Within HISS, tetragonal Pu2Ni2Sn [No. 127] (remark: not the ground state) is found to have a net moment per formula unit of 10.54 μB.